DFT results

## BaCaNi3Ge2 (Pmma)
r2SCAN results
resistivity times mean free path along worst axis: 130 ×10⁻¹⁶ Ω m²

## Ta2VMn3 (P4/mmm)
r2SCAN results
resistivity times mean free path along worst axis: 18.5 ×10⁻¹⁶ Ω m²